Computed values

At the r2SCAN with HSE06 band edges level, LaS on c-BN(001) (remark: this method failed its lab check) shows an electron barrier height of 2.77 eV and a hole barrier height of 3.01 eV. According to r2SCAN with HSE06 band edges, erbium monosilicide on a silicon(001) substrate, with Be segregation (remark: this method failed its lab check; 4f levels left out) has an electron barrier height of 0.31 eV and a hole barrier height of 0.81 eV. At the r2SCAN+rVV10 with HSE06 band edges level, Pnma TiSi(001) on P-4m2 InGaSb2(100) [zincblende (110)] (remark: this method failed a lab check: a barrier's change between two metals on one substrate) shows an electron barrier height of -0.13 eV and a hole barrier height of 0.24 eV. At the r2SCAN+rVV10 with HSE06 band edges level, silver(100)/BaMg₂Sb₂(10-11), coincidence cell 3 (remark: this method failed a lab check: a barrier's change between two metals on one substrate) shows an electron barrier height of 0.402 eV and a hole barrier height of 0.764 eV. According to r2SCAN+rVV10 with HSE06 band edges, YAg(100)/tetragonal zirconia(001) (remark: this method failed a lab check: a barrier's change between two metals on one substrate) has an electron barrier height of 0.86 eV and a hole barrier height of 4.83 eV. At the r2SCAN+rVV10 with HSE06 band edges level, platinum(111)/Ag₂BaS₂(0001) (remark: this method failed a lab check: a barrier's change between two metals on one substrate) shows an electron barrier height of 1.03 eV and a hole barrier height of 0.956 eV. According to r2SCAN with HSE06 band edges, titanium nitride on a silicon(110) substrate (remark: this method failed a lab check: a barrier's change between two nitrides or other such compounds on Si or Ge) has an electron barrier height of 0.421 eV and a hole barrier height of 0.698 eV. In experiments on TiN on Si, the Schottky barrier for electrons is 0.49 eV and the Schottky barrier for holes is 0.69 eV (p-type, as-deposited reactively sputtered TiN film). According to r2SCAN with HSE06 band edges, Ti5Si3 on AlAs(001) (remark: this method failed a lab check: a barrier's change between two contacts on one III–V crystal; this method failed a lab check: a barrier's change between two nitrides or other such compounds on Si or Ge) has an electron barrier height of 0.917 eV and a hole barrier height of 1.08 eV. According to r2SCAN with HSE06 band edges, EuSi2 on Si(110) has an electron barrier height of 0.590 eV and a hole barrier height of 0.529 eV. According to r2SCAN with hybrid band edges, the a-B₀.₇Ba₀.₃O₁.₃₅/gallium nitride insulator-semiconductor interface (remark: a learned potential made the glass; this method failed a lab check: barrier for electrons) has a conduction-edge offset (B₀.₇Ba₀.₃O₁.₃₅ relative to GaN) of 2.88 eV. According to r2SCAN+rVV10 with HSE06 band edges, discandium carbide (0001)/thulium oxysulfide (0001) (remark: this method failed a lab check: a barrier's change between two metals on one substrate; 4f levels left out) has an electron barrier height of 0.316 eV and a hole barrier height of 3.82 eV. At the r2SCAN+rVV10 with HSE06 band edges level, I4/mmm In(101) on P4/nmm LaSF(001) (remark: this method failed a lab check: a barrier's change between two metals on one substrate) shows an electron barrier height of -0.133 eV and a hole barrier height of 2.49 eV. According to r2SCAN with HSE06 band edges, Er₃Si₅ on a silicon(110) substrate, with Au segregation (remark: this method failed its lab check; 4f levels left out) has an electron barrier height of 0.69 eV and a hole barrier height of 0.43 eV. According to r2SCAN with HSE06 band edges, trinickel silicide on a gallium antimonide (110) substrate (remark: this method failed its lab check) has an electron barrier height of 0.23 eV and a hole barrier height of 0.31 eV. According to r2SCAN with HSE06 band edges, RhSn on an InGaAs₂(001) substrate (remark: this method failed its lab check) has an electron barrier height of 0.00 eV and a hole barrier height of 0.52 eV. According to r2SCAN with HSE06 band edges, Gd₃Si₅ on a silicon(110) substrate, with Sc segregation (remark: this method failed its lab check; 4f levels left out) has an electron barrier height of 0.36 eV and a hole barrier height of 0.76 eV. At the r2SCAN+rVV10 with HSE06 band edges level, thortveitite-type scandium disilicate (111) covered by tin(100) shows an electron barrier height of 2.21 eV. According to r2SCAN+rVV10 with HSE06 band edges, dimolybdenum nitride (001)/tetraindium triselenide (010) (remark: this method failed a lab check: a barrier's change between two metals on one substrate) has an electron barrier height of -0.08 eV and a hole barrier height of 0.70 eV. At the r2SCAN+rVV10 with HSE06 band edges level, Ba₃SnO(111)/BaO₂H₂(001) (remark: this method failed a lab check: a barrier's change between two metals on one substrate) shows an electron barrier height of 2.01 eV and a hole barrier height of 4.47 eV. According to r2SCAN+rVV10 with HSE06 band edges, molybdite-type molybdenum trioxide (100) covered by chromium(110) has an electron barrier height of 0.36 eV. According to r2SCAN with HSE06 band edges, BeCu on a SiGe(001) substrate (remark: this method failed its lab check) has an electron barrier height of 0.67 eV and a hole barrier height of 0.36 eV. According to r2SCAN with HSE06 band edges, Ir on Si(111) has an electron barrier height of 0.65 eV and a hole barrier height of 0.47 eV. As measured, Ir on Si has a Schottky barrier for electrons of 0.77 eV (300 K, n-type) and a Schottky barrier for holes of 0.25 eV ((001) face, laterally homogeneous, image-force corrected, I/V). At the r2SCAN+rVV10 with HSE06 band edges level, TiAlN₂(001) [rock salt (100)]/AlGa₃N₄(010) [wurtzite (11-20)] (remark: this method failed a lab check: a barrier's change between two metals on one substrate) shows an electron barrier height of 0.60 eV and a hole barrier height of 3.13 eV. At the r2SCAN with HSE06 band edges level, Ti₅Ge₃ on an InAlAs₂(001) substrate (remark: this method failed a lab check: a barrier's change between two contacts on one III–V crystal; this method failed a lab check: a barrier's change between two nitrides or other such compounds on Si or Ge) shows an electron barrier height of 0.71 eV and a hole barrier height of 0.65 eV.